{"compound": "Mn2CuGa", "space_group": "P4/mmm", "system": "(103) surface", "method": "r2SCAN", "WF [eV]": 4.29}
{"compound": "Mo3RhB3", "space_group": "Cmcm, No. 63", "system": "Mo–Rh exchange defect, charge: 0", "method": "r2SCAN", "energy cost of swapping two nearby atoms [eV]": 1.43}
{"compound": "BaMg3GeN4", "space_group": "Cm, No. 8", "method": "r2SCAN", "remark": "signs depend on the cell's orientation", "piezoelectric tensor component e11 [C/m²]": -0.09, "piezoelectric tensor component e12 [C/m²]": 0.05, "piezoelectric tensor component e13 [C/m²]": 0.23, "piezoelectric tensor component e15 [C/m²]": -0.25, "piezoelectric tensor component e24 [C/m²]": -0.36, "piezoelectric tensor component e26 [C/m²]": 0.01}
{"compound": "Pd3Cu", "space_group": "I4/mmm, No. 139", "method": "r2SCAN", "magnetization M [μ_B/atom]": 0.17}
{"compound": "cubic TiRu(111) on top of rhombohedral Bi2Te3(0001)", "method": "r2SCAN+rVV10", "remark": "this method failed a lab check: work of separation", "separation work [J/m2]": 2.50}
{"compound": "BaAu2Sn", "space_group": "R-3m, No. 166", "method": "r2SCAN", "mean Ba Bader volume [Å3]": 27.8, "mean Au Bader volume [Å3]": 28.8, "mean Sn Bader volume [Å3]": 26.2}
{"compound": "Pd5Sb2", "space_group": "C2/m, No. 12", "method": "r2SCAN", "N_4d(E_F) of Pd in states/(eV·Pd atom)": 0.30, "N_5s(E_F) of Sb in states/(eV·Sb atom)": 0.078, "N_5p(E_F) of Sb in states/(eV·Sb atom)": 0.50}
{"compound": "LaYCN2O2", "space_group": "P3m1, No. 156", "system": "under 10 GPa pressure", "method": "HISS+SOC", "computed min. direct gap [eV]": 5.780}
{"compound": "NiSnO3", "space_group": "R3c, No. 161", "method": "r2SCAN+U", "AFM–PM transition temperature T_N [K]": 51, "molecular-field ordering temperature [K]": 71, "paramagnetic Curie temperature θ_p [K]": -73, "magnon bandwidth W [meV]": 18, "maximum spin-wave velocity [km s⁻¹]": 6.4}
{"compound": "film of monoclinic Ba3As14(010) on cubic GaAs(110)", "method": "r2SCAN+rVV10 with HSE06 band edges", "hole barrier from the film into the substrate [eV]": -0.946, "electron barrier from the substrate into the film [eV]": -0.493}
{"compound": "La2YC6", "space_group": "C2/m", "method": "r2SCAN", "ε_2^inter(3 eV)": 1.6, "ε_2^inter(5 eV)": 2.2}
{"compound": "TiPdSi", "space_group": "Pnma, No. 62", "system": "conduction-band electrons", "method": "HSE06 with spin–orbit coupling", "largest ratio of power factor to scattering time at 300 K [×10¹⁰ W/(m K² s)]": 4.0, "largest ratio of power factor to scattering time at 600 K [×10¹⁰ W/(m K² s)]": 9.2, "largest ratio of power factor to scattering time at 900 K [×10¹⁰ W/(m K² s)]": 9.0}